Simulation summary

We ran a search for hops corrected in HSE06 (with a learned potential, which alone relaxed some or all structures) on double perovskite NiMnSc<sub>2</sub>O<sub>6</sub> (remark: here with no correction for the supercell's size) and found that its HSE06 migration energy for vacancy-mediated O diffusion along the most favorable pathway is 0.85 eV.